| Formula | Method | Remark | out-of-plane static permittivity of the film's bulk crystal | Bulk-crystal electronic permittivity of the film material in the film's out-of-plane direction |
|---|---|---|---|---|
| cubic zirconia(110)/copper(110) stack | r²SCAN+rVV10 | this method missed its lab check | 37.8 | 5.33 |
| trigonal lanthanum oxide (0001)/vanadium nitride (100) stack | r²SCAN+rVV10 | this method missed its lab check | 24.9 | 4.42 |